First-principles data

tetragonal Mg<sub>5</sub>PdAu<sub>2</sub>In<sub>2</sub> intermetallic (P4/mbm, tetragonal)
functional: r2SCAN
unit-cell volume (20 atoms): 403.8 Å³

trigonal zinc molybdenum oxide (ZnMo<sub>2</sub>O<sub>6</sub>) (P321, trigonal)
functional: r2SCAN
volume of the unit cell (27 atoms): 290.0 Å³